Calculated properties

According to DFT (r2SCAN), BaYCuSeS2 (Cmcm, no. 63) has a mean longitudinal polar phonon of 27 meV.

At the r2SCAN+rVV10 and r2SCAN level, Tl3NbS4 (I-43m) shows a mean longitudinal polar phonon of 18 meV.

At the r2SCAN+rVV10 and r2SCAN level, SrGa2Se2S2 (Cccm, no. 66) shows a mean longitudinal polar phonon of 29 meV.

According to r2SCAN+rVV10 and r2SCAN, Ge2Se3S (Cm) has a mean longitudinal polar phonon of 35 meV.

According to r2SCAN+rVV10 and r2SCAN, orthorhombic SiP2 (Pbam) has a mean longitudinal polar phonon of 54 meV.

At the r2SCAN+rVV10 and r2SCAN level, RhBr3 (C2/m) shows a mean longitudinal polar phonon of 21 meV.

According to DFT (r2SCAN), barium zirconium oxide (BaZrO3) (Imma, no. 74) has a mean longitudinal polar phonon of 69 meV.

According to r2SCAN+rVV10 and r2SCAN, Sr2AuSb (strontium gold antimonide) (Fm-3m, no. 225) has a mean longitudinal polar phonon of 18 meV.